Simulation summary

When Y2RuZnC (P4/mmm, No. 123) (-1% biaxial strain in the (100) plane) is calculated with PBEsol+DMFT, the electronic specific-heat coefficient γ is 3.180 mJ/(mol K²).
When Ag2AsS2 (C2/m, No. 12) is calculated with r2SCAN, the molar heat capacity at constant volume at 50 K is 53.0 J/(mol K), the molar heat capacity at constant volume at 100 K is 84.0 J/(mol K), the molar heat capacity at constant volume at 200 K is 109.0 J/(mol K), the molar heat capacity at constant volume at 298 K is 117.0 J/(mol K), the molar heat capacity at constant volume at 600 K is 122.5 J/(mol K) and the molar heat capacity at constant volume at 1000 K is 124.0 J/(mol K).